| compound | space group | theory | result |
|---|---|---|---|
| Pd4Cu3Zn2 | P-3m1, no. 164 | r2SCAN | nearest neighbours (Cu–Cu) 2.50 Å; nearest neighbours (Cu–Zn) 2.50 Å; nearest neighbours (Pd–Zn) 2.57 Å; nearest neighbours (Pd–Cu) 2.58 Å |
| C12H10MnN4O10 | C2/c, no. 15 | r2SCAN+rVV10 | nearest neighbours (O–H) 1.02 Å; nearest neighbours (C–H) 1.08 Å; nearest neighbours (C–O) 1.25 Å; nearest neighbours (C–N) 1.33 Å; nearest neighbours (Mn–O) 2.13 Å |
| Pb2NpO5 | Immm, no. 71 | r2SCAN | nearest neighbours (Np–O) 2.05 Å; nearest neighbours (Pb–O) 2.39 Å |
| FrPd2F5 | Imma, no. 74 | r2SCAN | nearest neighbours (Pd–F) 1.97 Å; nearest neighbours (Fr–F) 3.08 Å |
| CaIrZnSi2 | I-4m2, no. 119 | r2SCAN | nearest neighbours (Si–Si) 2.40 Å; nearest neighbours (Ir–Si) 2.44 Å; nearest neighbours (Zn–Si) 2.44 Å; nearest neighbours (Ca–Si) 3.11 Å |
| Na4NpSb3Te8 | R-3m | r2SCAN+rVV10 | nearest neighbours (Sb–Te) 3.09 Å; nearest neighbours (Np–Te) 3.14 Å; nearest neighbours (Na–Te) 3.18 Å |
| AcFe2I8 | Cm, no. 8 | r2SCAN+U+rVV10 | nearest neighbours (Fe–I) 2.50 Å; nearest neighbours (Ac–I) 3.19 Å |
| CsAsH2 | Pmmn, no. 59 | r2SCAN+rVV10 | nearest neighbours (As–H) 1.53 Å; nearest neighbours (Cs–H) 3.11 Å |
| YNb6Sn6 | Immm, no. 71 | r2SCAN | nearest neighbours (Nb–Nb) 2.89 Å; nearest neighbours (Nb–Sn) 2.91 Å; nearest neighbours (Y–Sn) 3.14 Å |
| La4AsP2Te | P2/m | r2SCAN+rVV10 | nearest neighbours (La–P) 2.97 Å; nearest neighbours (La–As) 3.11 Å; nearest neighbours (La–Te) 3.20 Å |
| NiAs2O | P21/m | r2SCAN | nearest neighbours (Ni–O) 1.87 Å; nearest neighbours (Ni–As) 2.36 Å; nearest neighbours (As–As) 2.49 Å |
| Y3Mg3CuSn2 | P-62m, no. 189 | r2SCAN | nearest neighbours (Mg–Cu) 2.82 Å; nearest neighbours (Mg–Sn) 2.94 Å; nearest neighbours (Y–Cu) 3.02 Å |